Calculations on hexagonal Mg3BN3 (+1.6% biaxial strain parallel to (10-10)) with HSEsol yield a calculated band gap of 2.45 eV.
Calculations on ZnCdTe2 [Pna2_1] ([001] axis strained uniaxially by -3.6%) with DFT-PBEsol yield a calculated band gap of 0.99 eV.
Calculations on Pb2Hf3 [P4/mbm] with MS-B86bl yield a calculated band gap of 0.00 eV.
With DFT-HSE06, we obtain for ZrHfCa2SbP3 [Pm] (under 1 GPa pressure) a calculated band gap of 0.00 eV.
Calculations on H7ONGe2I6 [R3] with DFT-HSE06 yield a calculated band gap of 1.77 eV.
Calculations on BeAl2Te3Se [P1] with B3LYP+SOC yield a calculated band gap of 2.67 eV.
Calculations on Li4Sr3Si2N6 [C2/m] with DFT-HSE06 yield a calculated band gap of 3.23 eV.
Calculations on C6H5N5 [P-1] with DFT-HSE06 yield a calculated band gap of 4.84 eV.
With HSE12s, we obtain for Mo3V [Immm] a calculated band gap of 0.00 eV.
With DFT-HSE06, we obtain for Nb2ZrSi3Ge3 [C2] a calculated band gap of 0.00 eV.
With r2SCAN+rVV10, we obtain for Sn2SiF8 [C2/m] a calculated band gap of 4.58 eV.
Calculations on Ca5B3O9F [Cm] with DFT-HSE06 yield a calculated band gap of 6.05 eV.
Calculations on CsBaB3H12 [P2_12_12] with DFT-r2SCAN yield a calculated band gap of 6.50 eV.
Calculations on CrI2 [C2/m] with DFT-HSE06 yield a calculated band gap of 2.44 eV.
Calculations on Y3PtIn3Ge2 [P-62m] with DFT-r2SCAN yield a calculated band gap of 0.00 eV.
Calculations on HfRu2Si2 [I4/mmm] (on the lattice of HfNi2Si2) with DFT-HSE06 yield a calculated band gap of 0.00 eV.